Simulation summary

LiSbO2 (space group No. 15) / DFT-r2SCAN / total spin moment: 0.00 μB per formula unit
AlLiGeTe4 (space group No. 82) / r2SCAN+rVV10 / magnetic moment: 0.00 μB per formula unit
HfNiS2 (space group No. 62) / DFT-r2SCAN / magnetic moment: 0.00 μB/formula unit
CoPd (space group P3m1) / DFT-PBEsol (remark: another spin order may be lower) / magnetic moment: 2.18 μB per formula unit
Ni5IrCoMn2 (space group No. 8) / DFT-PBEsol (remark: another spin order may be lower) / magnetic moment: 8.86 μB per formula unit
Ga3Sc2Dy3O12 (space group No. 1) / DFT-r2SCAN (remark: 4f moments left out) / total magnetic moment: 0.00 μB per formula unit
arsenic trichloride (AsCl3) (space group No. 148) / r2SCAN+D4 / magnetic moment: 0.00 μB per formula unit
YAl3B3O12H3 (space group No. 146) / r2SCAN+rVV10 / net moment: 0.00 μB/formula unit
Nb2Ti4O7 (space group No. 139) / DFT-r2SCAN / total spin moment: 0.00 μB per formula unit
Be2BPN4 (space group No. 20) / DFT-r2SCAN / magnetic moment: 0.00 μB/formula unit
Ga3Er5 (space group No. 193) / r2SCAN+rVV10 (remark: 4f moments left out) / total spin moment per formula unit: 0.83 μB
ReW2Ba2TlO12 (space group No. 15) / DFT-r2SCAN / net moment m per formula unit: 0.00 μ_B
SnCaTe2 (space group No. 6) / r2SCAN+rVV10 / total spin moment: 0.00 μB per formula unit
copper aluminate (CuAl2O4) (space group No. 227) / optB86b-vdW / total spin moment: 1.00 μB/formula unit
SnTi2 (space group No. 139) / DFT-r2SCAN / net moment m per formula unit: 0.00 μ_B
Sn2GaTi5 (space group No. 140) / DFT-r2SCAN / magnetic moment: 0.00 μB/formula unit